Simulation summary

MnH10As4O16 [P-1, no. 2] by r2SCAN+U+rVV10 => electron effective mass me* at 26° to [111] 0.48 m₀, electron effective mass me* at 20° to [1−10] 0.52 m₀, electron effective mass me* at 9° to [10−1] 0.54 m₀
Ba2CoTaO6 [Immm, no. 71] by r2SCAN+U => me* along b 1.5 m₀, conduction-band effective mass along a 6.1 m₀, me*[001] 18 m₀
Ca5P3F [P6_3/mcm, no. 193] by r2SCAN meta-GGA => mn* parallel to the (001) plane 2.3 m₀, me*[001] 0.83 m₀
KAgBr6 [P-1, no. 2] by r2SCAN+rVV10 => electron effective mass me* at 17° to [11−1] 0.12 m₀, electron effective mass me* at 17° to [011] 3.3 m₀
Ba3Cr2O8 [C2] by r2SCAN+U => electron mass 3° off the a-axis 8.8 m₀, me* along b 14 m₀, conduction-band effective mass at 3° from the normal to the (001) plane 22 m₀
KNaI2 [R-3m] by r2SCAN+rVV10 => mn* parallel to the (001) plane 0.32 m₀, me*[001] 0.31 m₀
Na2LiCuTe2 [Ibam] by r2SCAN meta-GGA => me*[001] 0.20 m₀, me* along b 0.20 m₀, conduction-band effective mass along a 0.21 m₀
Cs2Ag2SnTe4 [Fmm2, no. 42] by r2SCAN+rVV10 => me* along b 0.43 m₀, conduction-band effective mass along a 0.46 m₀, me*[001] 0.48 m₀
NiOF3 [P-1] by r2SCAN+U+rVV10 => effective mass of electrons in the [101] direction 3.3 m₀
Cs3NbOS3 [R3m] by r2SCAN+rVV10 => mn* parallel to the (001) plane 1.4 m₀, me*[001] 4.4 m₀
Sr2Sb2Se5 [Ima2, no. 46] by r2SCAN+rVV10 => me* along b 0.093 m₀, me*[001] 0.14 m₀, conduction-band effective mass along a 4.1 m₀
K3PmDy2Se6 [C2/m, no. 12] by r2SCAN+rVV10 => me* along b 0.46 m₀, conduction-band effective mass along a 0.46 m₀, effective mass of electrons along the ab-plane normal 0.72 m₀
Nb4Co5Bi5 [I-4, no. 82] by r2SCAN meta-GGA => mn* parallel to the (001) plane 2.2 m₀, me*[001] 1.6 m₀
AgIn5Se8 [C2, no. 5] by r2SCAN+rVV10 => electron effective mass me* at 19° to [101] 0.13 m₀, electron effective mass me* at 20° to [10−1] 0.14 m₀, me* along b 0.17 m₀
RbZn(HSeO3)2Br [P2/c, no. 13] by r2SCAN meta-GGA => me* (⊥ bc) 1.1 m₀, me* along b 1.4 m₀, me*[001] 1.7 m₀
potassium calcium iodide [Cmcm, no. 63] by r2SCAN+rVV10 => conduction-band effective mass along a 0.37 m₀, me* along b 0.85 m₀, me*[001] 1.8 m₀
Cs3La3US8 [R-3m, no. 166] by r2SCAN+rVV10 => mn* parallel to the (001) plane 2.1 m₀
NaTlI2 [R-3m] by r2SCAN+rVV10 => mn* parallel to the (001) plane 0.61 m₀, me*[001] 0.34 m₀
La3CoO6 [Cmc2_1, no. 36] by r2SCAN+U => me* along b 22 m₀, conduction-band effective mass along a 22 m₀, me*[001] 27 m₀
LiRhZrO4 [Imma, no. 74] by r2SCAN meta-GGA => me*[001] 0.78 m₀, me* along b 0.89 m₀, conduction-band effective mass along a 1.0 m₀
GaSBr [Pca2_1, no. 29] by r2SCAN+rVV10 => me*[001] 0.34 m₀, conduction-band effective mass along a 0.54 m₀, me* along b 0.55 m₀
Cs2ThCl8 [C2/m, no. 12] by r2SCAN+rVV10 => electron effective mass me* at 2° to [101] 11 m₀
Li3TiV3O8 [C2/m] by r2SCAN+U => electron effective mass me* at 2° to [10−1] 1.7 m₀, me* along b 1.7 m₀, conduction-band effective mass at 22° from the normal to the (001) plane 4.2 m₀
Ba4LaTiNb3O15 [P3m1, no. 156] by r2SCAN meta-GGA => mn* parallel to the (001) plane 1.7 m₀